Task: estimate the GGA-PBEsol result for the gallium bismuth telluride GaBiTe (No. 62).
Answer: hole effective mass mh* harmonically averaged over directions 0.320 m₀

Q: What does r²SCAN give for Ba3Sr3Pd4 (Amm2)?
A: The mean Ba Bader volume is 30.5 Å3, the mean Sr Bader volume is 28.3 Å3 and the mean Pd Bader volume is 36.9 Å3.